Task: estimate the r2SCAN meta-GGA result for rhombohedral Na5(N3)Cl4 (space group R-3m).
Answer: hole self-trapping energy 0.89 eV and separation between the STH level and the top of the valence band 1.92 eV

Task: estimate the r2SCAN meta-GGA result for KSbF6 (space group R-3).
Answer: hole self-trapping energy 1.65 eV and separation between the STH level and the top of the valence band 4.48 eV

Q: What does r2SCAN meta-GGA give for ThSi2PoO8 (space group I-4m2)?
A: The hole self-trapping energy is 0.67 eV and the separation between the STH level and the top of the valence band is 2.04 eV.

Q: What does r2SCAN meta-GGA give for trigonal K1.5Na0.5CrO4?
A: The hole self-trapping energy is 0.69 eV and the separation between the STH level and the top of the valence band is 1.63 eV.

Q: What does r2SCAN meta-GGA give for trigonal Cs3TlV2O6F2 (space group P-3m1)?
A: The hole self-trapping energy is 1.20 eV and the separation between the STH level and the top of the valence band is 2.50 eV.

Task: estimate the r2SCAN meta-GGA result for tetragonal LuOCl (lutetium oxide chloride) (space group P4/nmm).
Answer: hole self-trapping energy 0.64 eV and separation between the STH level and the top of the valence band 1.52 eV

Task: estimate the r2SCAN+rVV10 result for trigonal Hf(HPO3)2 (space group P-3).
Answer: hole self-trapping energy 0.61 eV and separation between the STH level and the top of the valence band 1.88 eV

Task: estimate the r2SCAN meta-GGA result for cubic Sr4Ti3GeO12 (space group Im-3m).
Answer: hole self-trapping energy 0.28 eV and separation between the STH level and the top of the valence band 1.19 eV

Q: What does r2SCAN+rVV10 give for Rb2CaMgCl6 (space group I4/m)?
A: The hole self-trapping energy is 0.85 eV and the separation between the STH level and the top of the valence band is 2.57 eV.

Task: estimate the r2SCAN+rVV10 result for delafossite YCuO2 (space group R-3m).
Answer: hole self-trapping energy 0.15 eV and separation between the STH level and the top of the valence band 0.64 eV

Q: What does r2SCAN meta-GGA give for rhombohedral lanthanum aluminum oxide?
A: The hole self-trapping energy is 0.35 eV and the separation between the STH level and the top of the valence band is 1.19 eV.

Q: What does r2SCAN meta-GGA give for tetragonal SrO2 (strontium dioxide) (space group I4/mmm)?
A: The hole self-trapping energy is 1.02 eV and the separation between the STH level and the top of the valence band is 2.88 eV.